cubic Cd3BeSe4 [P-43m] by NEVPT2 => Co²⁺ ⁴T_1(F) absorption band energy 0.69 eV, Co²⁺ ⁴T_1(P) band position 2.29 eV